## CaSiP2 (space group P41212), at 600 K
r²SCAN results
cutoff frequency for 50% of the phonon heat transport in 100 nm grains: 63 cm-1
cutoff frequency for 90% of the phonon heat transport in 100 nm grains: 229 cm-1

## MgInAlTe4 (space group I-4, tetragonal), beryllium atom occupying an aluminum lattice site (Be_Al), in the growth that favours it most
r²SCAN+rVV10 with HSE06 band edges results
formation energy at the VBM for charge state 0: 1.41 eV
formation energy at the VBM for charge state -1: 1.52 eV

## Ca3AlN3 (space group P21/c, monoclinic)
r²SCAN results
aluminum electric field gradient (Vzz): 2.02 ×10²¹ V/m²
Al-site field-gradient asymmetry parameter: 0.21
Al quadrupolar coupling magnitude: 7.18 MHz
highest Al NQR frequency: 2.13 MHz

## KCoSe2 (space group R3m, rhombohedral)
mBEEF results
harmonic mean of the directional hole effective masses: 1.042 m0

## La3Ni2B2N3 (space group I4/mmm, tetragonal)
r²SCAN results
net magnetic moment μ: 0.00 μB/atom

## BaAg2GeSeS3 (space group Cm, monoclinic), holes
HSE06 + SOC results
maximum power factor per unit relaxation time (PF/τ) at 300 K: 3.2 ×10¹⁰ W/(m K² s)
maximum power factor per unit relaxation time (PF/τ) at 600 K: 11 ×10¹⁰ W/(m K² s)
maximum power factor per unit relaxation time (PF/τ) at 900 K: 21 ×10¹⁰ W/(m K² s)

## PaNi2Ge2 (space group I4/mmm, tetragonal)
PBEsol results
net magnetic moment μ: 0.00 μB/atom

## CuMgCoO4 (space group Imma), at 300 K
r²SCAN+U results
median mean free path of heat-carrying phonons: 180 nm
median heat-carrier speed: 4.2 km s⁻¹
median τ of heat-carrying phonons: 37 ps

## La3AgSiSe7 (space group P63, hexagonal), silicon-site vacancy (V_Si), in the growth that favours it most
r²SCAN with HSE06 band edges results
midgap formation energy: 1.96 eV

## Th2Al2Se (space group R-3m, rhombohedral)
r²SCAN+rVV10 results
ε2^inter(0.5 eV): 48
ε2^inter(0.75 eV): 27
ε2^inter(1 eV): 29
ε2^inter(1.25 eV): 28
ε2^inter(1.5 eV): 23
ε2^inter(2 eV): 14

## TiO2 (space group P3121, trigonal)
GW (G0W0@PBE) results
calculated direct band gap: 5.759 eV
measured: TiO2 (anatase, I41/amd): smallest direct gap 3.5 eV

## A15 V3Au (space group Pm-3n, cubic), +1.6% biaxial strain in the (110) plane
r²SCAN results
frequency of the lowest Γ-point optical mode (negative values denote imaginary frequencies): 76.53 cm-1

## LiNpO2(AsO4) (space group P-1)
r²SCAN results
E_above_hull: 0.0 meV/atom
cohesive energy: 5.18 eV atom⁻¹
crystal density: 5.36 g cm⁻³
spin-orbit-corrected formation energy per atom: -2.318 eV atom⁻¹

## ordered Ba0.5Ca0.5Se (space group P63/mmc, hexagonal)
r²SCAN+rVV10 results
me*: 0.55 m0

## NaGe2VO6 (space group C2/c), (100) surface, ending in half a plane of NaV over O
r²SCAN+U results
μ_loc (topmost V atoms): 1.42 μB

## Zn3Ti2O7 (space group Cmc21, orthorhombic), holes
r²SCAN + SOC results
thermoelectric power at 300 K and a carrier density of 1e+18 cm⁻³: 696 μV K⁻¹
thermoelectric power at 300 K and a carrier density of 1e+19 cm⁻³: 498 μV K⁻¹
thermoelectric power at 300 K and a carrier density of 1e+20 cm⁻³: 306 μV K⁻¹
thermoelectric power at 300 K and a carrier density of 1e+21 cm⁻³: 154 μV K⁻¹

## BPS4 (space group P222, orthorhombic)
r²SCAN+rVV10 results
formation energy: -0.35 eV atom⁻¹

## monoclinic HfO2(11-1)/Na2HgO2(001) interface
r²SCAN+rVV10 results
work of separation W_sep: 0.78 J m⁻²
shortest interatomic distance across the interface: 2.12 angstrom
interface dipole barrier: 2.19 eV

## Ta4N5 (space group I4/m, tetragonal)
r²SCAN results
total DOS at the Fermi energy calculated with SOC: 0.16 per eV per atom
E_coh with spin-orbit coupling: 7.26 eV atom⁻¹

## I41/amd Mo2N(101) on Pnma LaScO3(111)
r²SCAN+rVV10 results
shortest interatomic distance across the interface: 1.99 angstrom
interface dipole barrier: 2.02 eV

## LaY2Cu (space group P4mm, tetragonal)
r²SCAN results
unscreened free-electron (Drude) plasma energy: 2.84 eV
minimum Drude plasma frequency over polarization directions: 1.40 eV
first (lowest) plasmon energy: 11.40 eV
−ε′/ε″ (633 nm): 0.38
solar absorptance at zero transmittance: 40 %
daylight transmittance of a 10 nm film: 32 %

## Y3AlN (space group Pm-3m, cubic)
r²SCAN results
remark: metallic, and in good metals electrons carry most of the heat
electronic contribution to the thermal conductivity at 300 K (Wiedemann–Franz law): 29 W m-1 K-1
Pugh ratio (K/G): 1.30
longitudinal speed of sound: 6.34 km s⁻¹
shear wave velocity: 3.91 km s⁻¹
vm: 4.31 km s⁻¹
TD: 460 K
minimum lattice thermal conductivity: 1.0 W m-1 K-1

## Zr(10-11)/As2Se3(010) interface
r²SCAN+rVV10 results
shortest interatomic distance across the interface: 2.53 angstrom
interface dipole barrier: -1.03 eV

## ordered AuIn1.5Al0.5 (space group P-4m2, tetragonal)
r²SCAN results
aluminum electric field gradient (Vzz): 0.22 ×10²¹ V/m²
Al-site field-gradient asymmetry parameter: 0.00
Al quadrupolar coupling magnitude: 0.780 MHz
highest Al NQR frequency: 0.234 MHz

## Mg8Ag2In (space group C2/m)
r²SCAN results
lightness (L*): 93
a* coordinate in CIELAB color space: 0.00
CIELAB b*: 0.00
CIELAB chroma: 0.00

## Mg2Rh2As (space group P4/mbm, tetragonal)
r²SCAN results
nearest-neighbour bond length d(Rh–As): 2.38 angstrom
nearest-neighbour bond length d(Mg–Rh): 2.68 angstrom

## Sc2CuAgSe4 (space group Cm, monoclinic), at 3 GPa
PBEsol results
remark: doubtful
average high-frequency dielectric constant: 12.51
long-wavelength index of refraction (isotropic average): 3.537

## (100) HfNbPd surface (space group P4/nmm, tetragonal), 6.8 Å film
r²SCAN+D3(BJ)-ATM+SOC results
surface energy per unit area: 2.55 J m⁻²

## AgAu6Sb (space group Fmmm, orthorhombic)
r²SCAN results
4d orbital population per Ag atom (occupied states): 9.9
occupied Ag 4d band centre relative to EF: -4.80 eV
5d orbital population per Au atom (occupied states): 9.8
occupied Au 5d band centre relative to EF: -4.42 eV
5s orbital population per Sb atom (occupied states): 1.9
occupied Sb 5s band centre relative to EF: -9.44 eV

## Cs3Tb3PuS8 (space group R-3m)
r²SCAN+rVV10 results
average Bader volume of Cs: 36.4 Å^3
average Bader volume of Tb: 16.3 Å^3
average Bader volume of Pu: 18.8 Å^3
average Bader volume of S: 32.8 Å^3

## Bi2Se3 (space group P-3m1, trigonal)
HSE06 results
electronic part of the relative permittivity (εel): 13.5
index of refraction: 3.68
birefringence δ: 0.985
optical reflectivity at photon energies below Eg: 0.328
electronic dipole polarizability: 28.5 Å³ per formula unit
measured: Bi2Se3 (R-3m): electronic permittivity 29 (in the basal plane, 298 K, from oscillator fit, free-carrier term separated, infrared reflectance)

## olivine-type Mg2GeSe4, germanium antisite on the magnesium site (Ge_Mg), site 4a at 0 0 0
HSE06 results
remark: further charges may be stable
transition level ε(2+/1+) measured from the VBM: 0.48 eV
transition level ε(2+/1+) measured down from the CBM: 1.95 eV
transition level ε(1+/0) measured from the VBM: 0.79 eV
transition level ε(1+/0) measured down from the CBM: 1.64 eV